tetragonal Sr2CoO2Cl2 in I4/mmm
functional: DFT (PBE)
conventional cell volume: 254.7 Å³
number of atoms in the cell: 14

rhombohedral Sc8AsP3Se4 in R-3m
functional: DFT (r2SCAN)
conventional cell volume (hexagonal axes, 48 atoms): 952.8 Å³
volume per atom: 19.85 Å³

n = 2 Ruddlesden–Popper Sr3Ti2O7
functional: r2SCAN+D3(BJ)-ATM
conventional cell volume (Z = 2): 307.5 Å³

high-temperature BaSiO3
functional: hybrid DFT (HSE06)
conventional cell volume: 323.3 Å³
number of atoms in the cell: 20

tetragonal Co in I4/mmm
functional: DFT (PBEsol)
conventional cell volume: 21.12 Å³
number of atoms in the cell: 2
volume per atom: 10.56 Å³

cubic MnSe2 (manganese selenide) in Pa-3
functional: SevenNet-l3i5 (machine-learned potential)
conventional cell volume: 234.2 Å³
number of atoms in the cell: 12

hexagonal LaW6N9 (lanthanum tungsten nitride) in P-62m
functional: DFT (r2SCAN)
conventional cell volume (16 atoms): 194.2 Å³

hexagonal Be2TaVP2 (beryllium tantalum vanadium phosphide) in P-6m2
functional: DFT (PBEsol)
conventional cell volume (6 atoms): 69.06 Å³

TiVB2 in Amm2
functional: DFT (r2SCAN)
conventional cell volume (8 atoms): 77.84 Å³

trigonal V6C2N in P-31m
functional: r2SCAN+rVV10
conventional cell volume (Z = 1): 95.04 Å³
volume per atom: 10.56 Å³

orthorhombic TiWO5 (titanium tungsten oxide) in Pmn2_1
functional: MACE-MPA-0 (machine-learned potential)
conventional cell volume (14 atoms): 191.9 Å³

tetragonal Ba4Si3O10 in I4/mmm
functional: DFT (r2SCAN)
conventional cell volume: 412.9 Å³
number of atoms in the cell: 34

cubic NiCu2 intermetallic in Fm-3m
functional: revPBE
conventional cell volume (Z = 4): 170.6 Å³

TiVS2Te2 in P-6m2
functional: optB88-vdW
conventional cell volume: 134.0 Å³
number of atoms in the cell: 6

ZnSc2O4 in Fd-3m
functional: DFT (r2SCAN)
conventional cell volume (56 atoms): 664.7 Å³

orthorhombic KAsO3 in P2_12_12_1
functional: DFT (r2SCAN)
conventional cell volume: 351.4 Å³
number of atoms in the cell: 20

TaRu2Al in I-4m2
functional: MACE-MPA-0 (machine-learned potential)
conventional cell volume: 119.0 Å³
number of formula units Z: 2

monoclinic CsAgS3 (cesium silver sulfide) in C2/c
functional: r2SCAN+rVV10
conventional cell volume (Z = 4): 543.0 Å³

monoclinic SrGeSeS in P2_1
functional: r2SCAN+rVV10
conventional cell volume: 406.4 Å³
number of formula units Z: 4

monoclinic GeSi5 in P2/m
functional: DFT (PBEsol)
conventional cell volume: 245.4 Å³
number of atoms in the cell: 12
volume per atom: 20.45 Å³

trigonal TiZr6Bi intermetallic in P3
functional: DFT (r2SCAN)
conventional cell volume (Z = 3): 541.4 Å³
volume per atom: 22.56 Å³

γ′-Ni3Al in Pm-3m
functional: SOGGA
conventional cell volume: 43.29 Å³
number of atoms in the cell: 4
volume per atom: 10.82 Å³

orthorhombic TaZr3C2Ge2 in Cmm2
functional: SevenNet-0 (machine-learned potential)
conventional cell volume: 323.5 Å³
number of atoms in the cell: 16
volume per atom: 20.22 Å³

rhombohedral SrSc2NbO6 (strontium scandium niobium oxide) in R32
functional: SevenNet-l3i5 (machine-learned potential)
conventional cell volume (hexagonal axes, 30 atoms): 395.8 Å³

triclinic YFe2O4 (yttrium iron oxide) in P-1
functional: r2SCAN+U
conventional cell volume (Z = 2): 177.0 Å³
volume per atom: 12.64 Å³

rhombohedral Li3Pa3Se8 (lithium protactinium selenide) in R-3m
functional: r2SCAN+rVV10
conventional cell volume (hexagonal axes, Z = 3): 1146 Å³
volume per atom: 27.28 Å³

triclinic PdIn2SiSe6 in P-1
functional: r2SCAN+rVV10
conventional cell volume: 1021 Å³
number of atoms in the cell: 40
volume per atom: 25.53 Å³

tetragonal Ru2NiAl2 intermetallic in I4mm
functional: DFT (PBEsol)
conventional cell volume: 127.0 Å³
number of formula units Z: 2

L10 FePd
functional: CHGNet 0.3.0 (machine-learned potential)
remark: doubtful: it relaxed to a cell whose proportions differ from the given one's by over 8%
conventional cell volume (Z = 1): 27.72 Å³

monoclinic SnSi4 (tin silicide) in C2/m
functional: DFT (PBEsol)
conventional cell volume: 450.2 Å³
number of formula units Z: 4

AgCd2TlS4 in I-42m
functional: hybrid DFT (HSE06)
conventional cell volume: 410.4 Å³
number of formula units Z: 2

Pd2S3Cl in C2/m
functional: r2SCAN+rVV10
conventional cell volume: 474.2 Å³
number of atoms in the cell: 24